DFT results

zinc-blende GaN (space group F-43m) by QSGW with the vertex -> band gap by QSGW with the vertex 3.74 eV, least direct gap by QSGW with the vertex 3.74 eV [measured: band gap = 3.3 eV (cubic)]
La₂SrTe₄ (space group I4̄2d) by QSGW with the vertex -> band gap by QSGW with the vertex 2.21 eV, least direct gap by QSGW with the vertex 2.21 eV